When FeCo3 (space group P-1) is calculated with r²SCAN, the enthalpy of formation is -0.1 eV/atom.
We ran PBEsol on Sn2Si3Ge3 (space group Pm) and found that its cell volume per atom is 24 A^3/atom.
When the rhombohedral Pt3Te4(0001)/orthorhombic Sr2Sn(101) interface is calculated with r2SCAN+rVV10 (remark: this method failed a lab check: work of separation), the work of separation is 1.28 J/m².
When Sn2CuRhLa (space group P4/nmm, no. 129) is calculated with r²SCAN, the La 5d orbital occupancy per atom is 2.1, the occupied La 5d band center relative to the Fermi level is -2.40 eV, the La 4f orbital occupancy per atom is 0.2, the occupied La 4f band center relative to the Fermi level is -1.76 eV, the Rh 4d orbital occupancy per atom is 8.4 and the occupied Rh 4d band center relative to the Fermi level is -2.54 eV.
When C20H14Br4N6O6 (space group P-1, no. 2) is calculated with HSE06, the calculated bandgap energy is 3.0 eV.
When Ba4BiSb3O10 (space group P1) is calculated with HSE06, the cell volume per atom is 19 A^3/atom.
When a (100)-oriented Cd5Se4Te surface (space group I-4, no. 82) (d_slab = 14.6 Å) is calculated with GAM, the valence band maximum below the vacuum level is 5.3 eV.
We ran r²SCAN on In2WO4 (space group P-3m1) and found that its r2SCAN Eg w/o SOC is 2.27 eV.
When caesium auride oxide (space group P6_3/mmc, no. 194) is calculated with r2SCANh, the enthalpy of formation is -0.8 eV/atom.
When AlAu3Cu (space group C2/m, no. 12) is calculated with r²SCAN, the mean imaginary dielectric constant ε₂ due to interband transitions at wavelengths of 800 to 2500 nm is 36.
We ran r2SCANh on In3AsP2 (space group Imm2, no. 44) and found that its calculated lowest direct bandgap is 1.16 eV, its volumetric mass density is 5.04 g/cm^3 and its formation energy with respect to competing phases is 3 meV/atom.
We ran r2SCAN+U on Ce2OCl3 (space group C2/m, no. 12) and found that its Bader volume averaged over Ce sites is 21.4 Å^3, its Bader volume averaged over O sites is 14.3 Å^3 and its Bader volume averaged over Cl sites is 31.0 Å^3.